Simulation summary

formula	symmetry	method	result
WCo2Cu	I4/mmm	r2SCAN+rVV10	cell volume V (Z = 2) 92.42 Å³
trigonal AsNTeO7	P3	r2SCAN+D4	unit-cell volume 135.3 Å³; number of atoms in the cell 10